Q: What does r²SCAN+rVV10 give for K2Sc2NpSe6 [C2/m, monoclinic]?
A: The hole mass (along a) is 2.9 m_e and the hole mass (along b) is 5.2 m_e.

Task: estimate the DFT-r2SCAN result for Ca2InRuO6 [P21/c] (at 300 K).
Answer: frequency below which heat is carried (50%) 67 cm-1 and frequency below which heat is carried (90%) 189 cm-1

Q: What does r²SCAN+rVV10 give for Cs3Ca2I7 [I4/mmm, tetragonal]?
A: The electron mass (in the ab plane) is 0.41 m_e.

Task: estimate the DFT-r2SCAN result for CrFeAs [P-62m, hexagonal].
Answer: states at the Fermi level 0.70 per eV per atom

Q: What does DFT-r2SCAN give for Ga3AlN4 [Cm]?
A: The field gradient Vzz (Al) is 0.33 ×10²¹ V/m², the field gradient's asymmetry (Al) is 0.35, the quadrupole coupling size (Al) is 1.16 MHz and the highest NQR line (Al) is 0.339 MHz.

Task: estimate the DFT-r2SCAN result for Y6Mg23S [Fm-3m, cubic].
Answer: interband ε2 (3 eV) 7.6 and interband ε2 (5 eV) 2.8

Q: What does MACE-MPA-0 (machine-learned potential) give for NbPtZn [Cmcm] (remark: doubtful: it relaxed to a cell whose proportions differ from the given one's by over 8%)?
A: The volume is 16.4 Å³ per atom.

Task: estimate the DFT-r2SCAN result for amorphous Al2O3 with a crystalline TaZn overlayer, with 4.5 O/nm² at the interface (remark: a learned potential made the glass).
Answer: work function of the parted electrode 5.002 eV and unrelaxed work of separation 2.620 J/m²

Q: What does DFT-r2SCAN give for In6PBi2Sb3 [Cm] (+1% uniaxial strain along [001])?
A: The volume is 34.7 Å³ per atom.

Q: What does PBEsol+DMFT give for CoNi [P4/mmm, tetragonal] (3/3 SL)?
A: The largest lasting moment of a d shell in the paramagnet is 0.804 μB, the largest instantaneous moment of a d shell is 1.617 μB and the mass enhancement of the quasiparticles is 2.169.

Task: estimate the r²SCAN+rVV10 result for HgAsP [C2, monoclinic].
Answer: states at Fermi level with spin-orbit coupling 0.23 per eV per atom

Task: estimate the DFT-PBEsol result for a thin film exposing the (110) face of MgZrZn2 (thickness ~9 Å, Ag replacing the outermost Mg atoms).
Answer: density of states within about 0.2 eV of the Fermi level 0.702 states/eV per atom

Q: What does DFT-r2SCAN give for LiPuBe2H8 [P-3, trigonal]?
A: The formation energy is -0.33 eV per atom.

Task: estimate the r²SCAN+rVV10 result for Fm-3m NiO(100) on Pm-3m BaSnO3(100).
Answer: work of separation 2.53 J/m², shortest distance across 2.11 Å and interface dipole 0.469 eV

Q: What does DFT-r2SCAN give for Si2(CN2)N2 [Aea2, orthorhombic]?
A: The gap slope with pressure is 13.3 meV/GPa, the calculated gap slope with log volume is -1.43 eV and the hydrostatic bulk modulus is 108 GPa.

Q: What does r²SCAN+rVV10 with HSE06 band edges give for M'-GdTaO4(001) covered by rhombohedral Fe2O3(01-12) (remark: 4f levels left out)?
A: The valence offset (film less substrate) is 0.440 eV and the conduction offset (film less substrate) is -1.72 eV.